{"compound": "SrPtSn2Si", "space_group": "I4mm", "method": "HISS", "volume of the conventional unit cell (10 atoms) [Å³]": 229.6}
{"compound": "CoNi3B2", "space_group": "Fmm2", "method": "SevenNet-l3i5 (machine-learned potential)", "volume of the conventional unit cell (24 atoms) [Å³]": 209.4, "volume per atom [Å³]": 8.723}
{"compound": "3C-gallium monophosphide", "method": "DFT (PBEsol)", "volume of the conventional unit cell [Å³]": 160.9, "number of atoms in the cell": 8}
{"compound": "ScPt2Sn", "space_group": "Pmmn", "method": "r2SCAN meta-GGA", "volume of the conventional unit cell [Å³]": 140.3, "number of atoms in the cell": 8}
{"compound": "Ag2PtCu4Al3", "space_group": "P3m1", "method": "DFT (PBEsol)", "volume of the conventional unit cell (10 atoms) [Å³]": 155.3}
{"compound": "YZn3Ga", "space_group": "I4mm", "method": "r2SCAN+rVV10", "volume of the conventional unit cell (Z = 2) [Å³]": 175.5, "volume per atom [Å³]": 17.55}
{"compound": "NaAg3Fe4F12", "space_group": "Pm", "method": "PBE+U", "volume of the conventional unit cell [Å³]": 268.8, "number of atoms in the cell": 20}
{"compound": "V5Ga2Si", "space_group": "I4/mcm", "method": "r2SCAN meta-GGA", "volume of the conventional unit cell (Z = 4) [Å³]": 441.9}
{"compound": "LiMgVO4", "space_group": "Cmcm", "method": "r2SCAN+D3", "volume of the conventional unit cell [Å³]": 295.4, "number of formula units Z": 4}
{"compound": "K2Cd(CN)4", "space_group": "Fd-3m", "method": "HSE06 hybrid DFT", "volume of the conventional unit cell [Å³]": 2184, "number of formula units Z": 8}
{"compound": "L10 FeNi", "method": "AM05", "volume of the conventional unit cell (2 atoms) [Å³]": 21.44}
{"compound": "Ba3(P2S6)S", "space_group": "P63", "method": "r2SCAN+rVV10", "volume of the conventional unit cell [Å³]": 717.8, "number of formula units Z": 2}
{"compound": "K(BF4)Xe2", "space_group": "I-4", "method": "r2SCAN+rVV10", "volume of the conventional unit cell (16 atoms) [Å³]": 461.9}
{"compound": "AgFeO3", "space_group": "Cmcm", "method": "r2SCAN+U", "volume of the conventional unit cell [Å³]": 239.4, "number of atoms in the cell": 20}
{"compound": "YScBN3", "space_group": "I4mm", "method": "PET-OMAD-S (machine-learned potential)", "volume of the conventional unit cell [Å³]": 139.6, "number of atoms in the cell": 12}
{"compound": "elemental manganese", "space_group": "P6/mmm", "method": "DFT (PBE)", "volume of the conventional unit cell (3 atoms) [Å³]": 33.39, "volume per atom [Å³]": 11.13}